{"compound": "Mo₀.₇₅V₂.₂₅Si", "space_group": "Pm-3n", "system": "chemically disordered alloy", "method": "DFT (r2SCAN)", "formation energy [eV per atom]": -0.51}
{"compound": "Ca3Au8Sb", "space_group": "R3m", "method": "DFT (r2SCAN)", "states at Fermi level with spin-orbit coupling [per eV per atom]": 0.37}
{"compound": "Mg₂SSe (100) surface", "space_group": "Pmmn", "system": "3.8 Å thick", "method": "DFT (PBEsol)", "surface ionization energy [eV]": 5.38}
{"compound": "MgZn6Ga8", "space_group": "R-3", "method": "DFT (r2SCAN)", "interband ε2 (0.5 eV)": 213, "interband ε2 (0.75 eV)": 124, "interband ε2 (1 eV)": 80, "interband ε2 (1.25 eV)": 58, "interband ε2 (1.5 eV)": 43, "interband ε2 (2 eV)": 25}
{"compound": "La2GaAl7", "space_group": "P-4m2", "method": "DFT (r2SCAN)", "remark": "metallic, and in good metals electrons carry most of the heat", "bulk over shear modulus": 2.66, "longitudinal sound speed [km/s]": 5.04, "transverse sound speed [km/s]": 2.52, "mean sound speed [km/s]": 2.83, "Debye temperature [K]": 304, "minimum lattice thermal conductivity [W/(m K)]": 0.73}
{"compound": "MgIr₃(SO₄)₆", "space_group": "R3", "system": "193Ir Mössbauer effect", "method": "DFT (r2SCAN)", "mean isomer shift against Ir metal [mm/s]": -2.52}
{"compound": "La₂WO₆", "space_group": "Pmn2₁", "method": "hybrid DFT (HSE06)", "calculated least direct gap [eV]": 4.36, "calculated band gap with spin-orbit coupling [eV]": 4.32, "calculated least direct gap with spin-orbit coupling [eV]": 4.32}
{"compound": "Ir₅Zn₂GeB₂", "space_group": "P4/mbm", "method": "DFT (r2SCAN)", "plasma frequency [eV]": 3.68, "rms Fermi velocity [×10⁵ m/s]": 7.34, "resistivity times mean free path [×10⁻¹⁶ Ω m²]": 28.2, "lowest plasma frequency [eV]": 2.98, "highest plasma frequency [eV]": 4.78, "resistivity times mean free path along best axis [×10⁻¹⁶ Ω m²]": 17.6}